DFT results

| Compound | Functional | Electronic mean free path at T = 300 K [nm] |
|---|---|---|
| Heusler YCu2In | DFT-r2SCAN | 9.146 |